Calculated properties

r2SCAN+rVV10 predicts that Y4Se2S (space group R-3m, no. 166) has a conventional cell volume (hexagonal axes, 21 atoms) of 518.7 Å³.
PBEsol gives ZrHfCB (space group P4/mmm, no. 123) a unit cell volume of 52.73 Å³, a number of atoms in the cell of 4 and a volume per atom of 13.18 Å³.
r2SCAN+rVV10 gives Sr2Mg3CdAs4 (space group Cm) a cell volume V of 498.2 Å³, a number of atoms in the cell of 20 and a volume per atom of 24.91 Å³.
CHGNet 0.3.0+D3(BJ) (machine-learned potential) gives Ba2ZrTiO6 (space group P4/mmm) a unit-cell volume of 140.3 Å³ and a number of atoms in the cell of 10.
r2SCAN+rVV10 gives SnZn3Ru4 (space group I4/mmm, no. 139) a unit cell volume (16 atoms) of 224.2 Å³.
PET-OMAD-S (machine-learned potential) gives Pb2Zn3CdO8 (space group R-3m, no. 166) a unit cell volume (hexagonal axes) of 537.1 Å³ and a number of formula units Z of 3.
HSEsol gives SnZnTl2Se4 (space group I-4, no. 82) a volume of the unit cell of 460.6 Å³ and a number of atoms in the cell of 16.
HSE06 predicts that Co5Ta3 (space group Cmmm, no. 65) has a volume of the conventional unit cell of 204.6 Å³, a number of atoms in the cell of 16 and a volume per atom of 12.79 Å³.
r²SCAN gives BiNbSc (space group Fmmm, no. 69) a conventional cell volume of 536.1 Å³ and a number of atoms in the cell of 24.
rVV10 predicts that Si2OSe3 (space group C2/m, no. 12) has a volume of the conventional unit cell (24 atoms) of 580.8 Å³ and a volume per atom of 24.20 Å³.
r²SCAN predicts that Ru2Tb3Ge3 (space group Cmcm, no. 63) has a unit cell volume of 644.8 Å³, a number of atoms in the cell of 32 and a volume per atom of 20.15 Å³.
HSEsol gives Rb2Se2 (space group P-62m, no. 189) a unit cell volume (Z = 3) of 447.1 Å³.
MACE-MPA-0 (machine-learned potential) gives RhNi3 (space group Pm-3m, no. 221) a unit cell volume (Z = 1) of 47.48 Å³.
PBEsol predicts that CaCd2Zn2Te5 (space group R3m) has a unit cell volume (hexagonal axes, 30 atoms) of 990.9 Å³.
r2SCAN+rVV10 predicts that GdK3F6 (space group P2_1/c, no. 14) has a conventional cell volume (Z = 2) of 368.6 Å³.
r²SCAN gives AlGaO2 (space group Imm2) a cell volume of 104.6 Å³ and a number of atoms in the cell of 8.
r²SCAN gives ordered Ba0.75Sr0.25Si2 (space group P-3m1, no. 164) a volume of the conventional unit cell of 300.8 Å³ and a number of atoms in the cell of 12.
CHGNet 0.3.0 (machine-learned potential) gives AlBP2 (space group R3m, no. 160) a unit cell volume (hexagonal axes, Z = 3) of 187.0 Å³.
r2SCAN+rVV10 gives PrNaTe2 (space group I4_1/amd, no. 141) a unit cell volume (Z = 4) of 529.9 Å³.
LDA predicts that Heusler SnPd2Sc has a unit cell volume (16 atoms) of 267.1 Å³.
r2SCAN+U gives VLiSiO4 (space group Pnma, no. 62) a volume of the unit cell (Z = 4) of 277.5 Å³ and a volume per atom of 9.910 Å³.
PBEsol gives dizirconium silicide (space group P4/nmm, no. 129) a unit cell volume (Z = 2) of 114.2 Å³.
HSE06 predicts that V4Ni2O9 (space group Cc, no. 9) has a unit cell volume of 591.0 Å³ and a number of atoms in the cell of 60.
r2SCAN+rVV10 predicts that Cs2NH2F (space group Cm, no. 8) has a unit cell volume of 247.1 Å³ and a number of formula units Z of 2.